formula	symmetry	functional	remark	result
Sr3Zr2O7	I4/mmm	DFT-HSE06	-	calculated direct gap Eg^dir 5.03 eV
NaNdO2	I4_1/amd, tetragonal	DFT-HSE06	4f levels left out	calculated direct gap Eg^dir 4.97 eV; calculated band gap with SOC 4.87 eV